C3 Ca1 Mg2 N6 (#12)
functional: GGA-PBEsol
isotropic aggregate VP: 7.260 km s⁻¹
polycrystalline shear wave velocity: 3.312 km s⁻¹
Debye temperature from elastic constants: 487.2 K